Within DFT-PBEsol, CoCu3 in Pmmm (remark: another spin order may be lower) is found to have a magnetic moment of 1.51 μB per formula unit. O3-type NaVS2 was studied in DFT-PBE (remark: not the ground state), where its magnetic moment equals 2.0 μB per formula unit. Within DFT (r2SCAN), Ti2RhIr in Fm-3m is found to have a magnetic moment of 0.00 μB per formula unit. Within r2SCANh, Li3NbS4 in I-42m is found to have a magnetic moment of 0.00 μB per formula unit.